Computed values

[r2SCAN+rVV10] cubic BaSe(100)/monoclinic Ag2SiS3(001) interface: W_sep = 0.748 J/m2, shortest interfacial contact distance = 2.59 angstrom, interfacial dipole shift = -1.81 eV
[r2SCAN+rVV10] Cmcm Fe3Al2Si4(021) on Fm-3m NaF(100) (remark: this method failed a lab check: work of separation): W_sep = 0.56 J/m2
[r2SCAN+rVV10] Imm2 Cu2GeTe3(010) on Pa-3 MgTe2(100) (remark: this method failed a lab check: work of separation): W_sep = 0.285 J/m2
[r2SCAN+rVV10] cubic SrTe(100)/monoclinic Y2MoO6(100) interface: W_sep = 0.89 J/m2, shortest interfacial contact distance = 2.43 angstrom, interfacial dipole shift = -0.18 eV
[r2SCAN+rVV10] fcc Cu(111)/hexagonal Zr(0001) interface: W_sep = 3.77 J/m2, shortest interfacial contact distance = 2.58 angstrom, contact potential = 0.69 eV
[r2SCAN+rVV10] hexagonal PbI2(0001) [4H polytype]/trigonal Pd3P2S8(0001) interface: W_sep = 0.0795 J/m2, shortest interfacial contact distance = 3.47 angstrom, interfacial dipole shift = 0.0137 eV
[r2SCAN+rVV10] rhombohedral GeSb2Te4(0001)/tetragonal AgInSe2(101) interface: W_sep = 0.25 J/m2, shortest interfacial contact distance = 2.97 angstrom, interfacial dipole shift = -0.35 eV
[r2SCAN+rVV10] monoclinic YNbO4(010)/rhombohedral Sb2Te3(0001) interface: W_sep = 0.316 J/m2, shortest interfacial contact distance = 3.19 angstrom, interfacial dipole shift = 0.202 eV